Calculated properties

| crystal | symmetry | system | theory | result |
|---|---|---|---|---|
| Li2ScNpO6 | R3 | - | HSE06 | calculated least direct gap 2.94 eV; calculated band gap with spin-orbit coupling 2.62 eV; calculated least direct gap with spin-orbit coupling 2.63 eV |
| trigonal BiSb₂Te₃ | P3̄m1 | - | r2SCAN+rVV10 | formation energy -0.16 eV per atom |
| tetragonal Hf₂RhZn | P4/mmm | - | r2SCAN | mean Bader basin volume (Hf) 14.7 Å³; mean Bader basin volume (Rh) 21.9 Å³; mean Bader basin volume (Zn) 18.6 Å³ |
| Heusler HfPd₂Sn | - | - | r2SCAN | volume 17.6 Å³ per atom |
| tetragonal As₂LaPd₂ | P4/nmm | - | r2SCAN | reflectance (450 nm) 46 %; reflectance (550 nm) 44 %; reflectance (633 nm) 41 %; reflectance (650 nm) 41 % |
| hexagonal CSb₃Zr₅ | P6₃/mcm | - | r2SCAN | resistivity at 300 K 160.0 μΩ cm |
| cubic Ga₄La₃Rh₄ | I4̄3m | - | r2SCAN | elastic constant (C11) 156 GPa; elastic constant (C12) 91.4 GPa; elastic constant (C44) 35.4 GPa |
| trigonal CSi₆Sn | P3m1 | substitutional Sb on the Sn site, 1 in 4 | optB88-vdW | density of states within about 0.4 eV of the Fermi level 0.140 states/eV per atom |